| Formula | Symmetry | Case | Functional | Remark | Result |
|---|---|---|---|---|---|
| Al9Si2O16(BO3) | No. 8 | - | DFT-r2SCAN | signs depend on the cell's orientation | piezoelectric strain coefficient (d31) -2.6 pC/N; piezoelectric strain coefficient (d32) 1.6 pC/N; piezoelectric strain coefficient (d33) -0.4 pC/N; piezoelectric strain coefficient (d35) -2.7 pC/N |
| Tl2PdClBr3 | Amm2 | (010) surface, 20.2 Å film | DFT-r2SCAN | - | surface energy 0.19 J/m² |
| hafnium(IV) silicate | No. 141 | vacancy on the Hf sublattice (V_Hf) | DFT-HSE06 | - | net spin moment (charge 0) 0 μB; net spin moment (charge -2) 0 μB |
| δ-NbN (100) with an Au (100) overlayer | - | - | r²SCAN+rVV10 | - | work of separation 1.93 J/m²; shortest distance across 2.55 Å; contact potential 1.91 eV |
| WGa2 | No. 63 | - | DFT-HSE06 | - | bulk modulus 180 GPa |
| orthorhombic osmium(VI) fluoride | - | - | r²SCAN+rVV10 | - | electron density of states mass 22 m_e; effective density of conduction states at 300 K 2.6e+21 per cm³; distance to the next conduction band of its spin 0.00 eV; hole mass 31 m_e; hole density of states mass 17 m_e; effective density of valence states at 300 K 1.7e+21 per cm³ |
| NaBa4B10O18ClF2 | No. 14 | - | DFT-r2SCAN | - | shear modulus 35.4 GPa; Young's modulus 92.4 GPa; Poisson ratio 0.30; density 3.91 g/cm³; hydrostatic bulk modulus 77.8 GPa; universal anisotropy index 2.4 |
| AgCuIn2S4 | No. 121 | - | r²SCAN with HSE06 band edges | only lower bounds | p type limit above valence band 0.01 eV; n type limit below conduction band -0.21 eV |
| InGaP2 (112) [zincblende (110)] with a BiO2 (100) overlayer | - | - | r²SCAN+rVV10 | - | work of separation 1.14 J/m²; shortest distance across 1.57 Å; interface dipole -0.71 eV |
| CaMgSe2 | No. 166 | native Mg interstitial (Mg_i) | r²SCAN with HSE06 band edges | further charges may be stable | emission width at 300 K (hole capture at charge +1) 0.59 eV |
| Pd12Cu6Sn | R-3 | - | DFT-r2SCAN | - | plasma frequency 3.76 eV; rms Fermi velocity 3.70 ×10⁵ m/s; resistivity times mean free path 16.2 ×10⁻¹⁶ Ω m²; lowest plasma frequency 3.31 eV; highest plasma frequency 4.52 eV; resistivity times mean free path along best axis 11.5 ×10⁻¹⁶ Ω m² |
| Co(O2)F2 | No. 13 | - | r²SCAN+U+rVV10 | without LO-TO splitting | top optical phonon 1615 cm⁻¹ |
| V4WMn3 | No. 123 | - | DFT-r2SCAN | - | largest spin moment within a sphere 2.74 μB |
| Ni3Cu3Al2 | Pmmm | - | DFT-r2SCAN | - | mean Bader basin volume (Ni) 13.8 Å³; mean Bader basin volume (Cu) 12.8 Å³; mean Bader basin volume (Al) 5.8 Å³ |
| K3LiP2O7 | C2221 | - | DFT-r2SCAN | - | largest Pockels coefficient 0.28 pm/V; largest n3r 0.99 pm/V; largest n3r over the permittivity along the field 0.17 pm/V |
| V7O13 | No. 1 | - | DFT-HSE06 | - | calculated least direct gap 1.26 eV |